Simulation summary

When electrons in CuC2N3 (space group Cmcm) is calculated with HSE06+SOC, the S at carrier concentration 1e+18 cm⁻³ and T = 600 K is -550 μV/K, the S at carrier concentration 1e+19 cm⁻³ and T = 600 K is -354 μV/K, the S at carrier concentration 1e+20 cm⁻³ and T = 600 K is -171 μV/K and the S at carrier concentration 1e+21 cm⁻³ and T = 600 K is -55 μV/K.
We ran PBEsol on tetragonal FeTl3 (space group P4_2/mnm) and found that its cell volume per atom is 23 Å^3/atom.
We ran r2SCAN+rVV10 on monoclinic RbScGeS3 (space group P2_1/m) and found that its energy above the convex hull is 27 meV per atom, its cohesive energy per atom is 4.53 eV per atom and its ρ is 3.27 g cm⁻³.
When monoclinic Cu2CdSnSeS3 (space group Cm) is calculated with HSEsol, the E_form is -0.5 eV per atom.